compound & symmetry & functional & remark & result \\
\hline
GaNiTlF6 & P312 & GGA-PBEsol & another spin order may be lower & magnetic moment 2.00 μB/formula unit \\
Ga5Ag7 & C2/m & r2SCAN+rVV10 & - & magnetic moment per formula unit 0.00 μB \\
Pd6InBBi & F-43m & GGA-PBEsol & - & magnetic moment per formula unit 0.00 μB \\
AlInNi2O5 & Cm & r2SCAN+U & - & total magnetic moment 0.50 μB per formula unit \\